First-principles data

[r2SCAN] NaCuCdF6 (P-31c): other spins edge below the valence band top = 0.22 eV, other spins edge above the conduction band bottom = 3.32 eV
[r²SCAN+U] RbLi2CeI6 (R3): other spins edge below the valence band top = 0.42 eV, other spins edge above the conduction band bottom = 0.88 eV
[r²SCAN+rVV10] KNaNbBr6 (P-31c): other spins edge below the valence band top = 1.81 eV, other spins edge above the conduction band bottom = 0.48 eV
[r²SCAN+U] LiCd2CrF8 (Cmmm): other spins edge below the valence band top = 1.58 eV, other spins edge above the conduction band bottom = 0.23 eV
[r²SCAN+U] BaCoRuO5 (P-1): other spins edge below the valence band top = 0.73 eV, other spins edge above the conduction band bottom = 0.29 eV
[r2SCAN] Bi2MgInO6 (R3): other spins edge below the valence band top = 0.01 eV, other spins edge above the conduction band bottom = 3.33 eV
[r²SCAN+U] monoclinic bismuth manganite (C2/c): other spins edge below the valence band top = 1.39 eV, other spins edge above the conduction band bottom = 1.61 eV
[r²SCAN+rVV10] Na2PaU2S6 (C2/m): other spins edge below the valence band top = 2.65 eV, other spins edge above the conduction band bottom = 0.52 eV
[r²SCAN+U] Ba2UCmO6 (Fm-3m): other spins edge below the valence band top = 1.44 eV, other spins edge above the conduction band bottom = 0.22 eV
[r²SCAN+rVV10] CrSeI (Cmcm): other spins edge below the valence band top = 0.07 eV, other spins edge above the conduction band bottom = 1.49 eV
[r²SCAN+U] MgNi2O4 (I4_1/a): other spins edge below the valence band top = 1.15 eV, other spins edge above the conduction band bottom = 1.42 eV
[r²SCAN+U] CeFeO3 (Pnma): other spins edge below the valence band top = 2.01 eV, other spins edge above the conduction band bottom = 0.03 eV